Calculated properties

niobium metal [Im-3m] | GGA-PBEsol | conventional cell volume (2 atoms): 34.98 Å³
cotunnite-type calcium hydride [Pnma] | LDA | conventional cell volume (Z = 4): 131.6 Å³ | volume per atom: 10.97 Å³
corundum-type Mg4Ta2O9 | HSE06+D3 | conventional cell volume: 314.4 Å³ | number of atoms in the cell: 30
Zr2VSe6 [R-3] | LDA | conventional cell volume (hexagonal axes): 584.9 Å³ | number of atoms in the cell: 27
Pb7S2Se2Te3 [P-1] | HSE06 | conventional cell volume (Z = 1): 430.4 Å³
Ag5AlF8 [C2/m] | r²SCAN | conventional cell volume: 413.2 Å³ | number of atoms in the cell: 28 | volume per atom: 14.76 Å³
Ni2GeTc2TeO14 [P-31c] | r2SCAN+U+rVV10 | conventional cell volume: 498.8 Å³ | number of formula units Z: 2
CsSiSe3 [P-1] | r2SCAN-L | conventional cell volume (Z = 2): 332.5 Å³